First-principles data

When CaYPd2As2 in P-3m1 is calculated with PET-OMat-S (machine-learned potential), the unit cell volume (6 atoms) is 127.6 Å³.

When LaPtCu<sub>2</sub> in R3m is calculated with r2SCAN, the unit cell volume (hexagonal axes) is 233.6 Å³, the number of formula units Z is 3 and the volume per atom is 19.47 Å³.